Simulation summary

La2GeBr2 (R-3m) by rev-vdW-DF2 -> unit-cell volume (hexagonal axes, Z = 3) 498.0 Å³
Hf2NbZr2N5 (C2/m) by SevenNet-0 (machine-learned potential) -> unit-cell volume 236.8 Å³, number of atoms in the cell 20
K2S (Fm-3m) by PBEsol+D3(BJ) -> unit-cell volume 375.5 Å³, number of atoms in the cell 12
CsBa2AsBr2 (No. 187) by PET-OMAD-S+D3(BJ) (machine-learned potential) -> unit-cell volume (6 atoms) 226.5 Å³, volume per atom 37.75 Å³
Pd2Ag3 (No. 12) by HSE -> unit-cell volume 164.7 Å³, number of formula units Z 2, volume per atom 16.47 Å³
NaIrSe2 (R-3m) by GGA-PBEsol -> unit-cell volume (hexagonal axes) 243.7 Å³, number of formula units Z 3
ScCu2 (No. 139) by GGA-PBEsol -> unit-cell volume (Z = 2) 87.46 Å³, volume per atom 14.58 Å³
AlGa3GeO8 (No. 8) by MACE-MPA-0+D3(BJ) (machine-learned potential) -> unit-cell volume 279.4 Å³, number of atoms in the cell 26, volume per atom 10.75 Å³
CdPbAs2 (No. 122) by r2SCAN+rVV10+SOC -> unit-cell volume (16 atoms) 470.3 Å³
PtAu3 (P4/mmm) by GGA-PBEsol -> unit-cell volume 65.82 Å³, number of formula units Z 1
Ag2V3S6Te (No. 189) by r²SCAN -> unit-cell volume 213.0 Å³, number of formula units Z 1
Sr2TiSnO6 (No. 87) by rigid-ion Morse (force field) (remark: doubtful) -> unit-cell volume 254.7 Å³, number of formula units Z 2, volume per atom 12.73 Å³
RbNaPb2Sb2 (No. 8) by r2SCAN0 -> unit-cell volume 434.1 Å³, number of atoms in the cell 12
MgBeSe2 (No. 10) by r2SCAN+rVV10 -> unit-cell volume 152.9 Å³, number of atoms in the cell 8
HgCd4Se2Te3 (R3m) by r²SCAN -> unit-cell volume (hexagonal axes) 981.6 Å³, number of formula units Z 3, volume per atom 32.72 Å³
CF5NS2 (No. 2) by PET-OMAD-S+D3(BJ) (machine-learned potential) -> unit-cell volume 279.9 Å³, number of atoms in the cell 18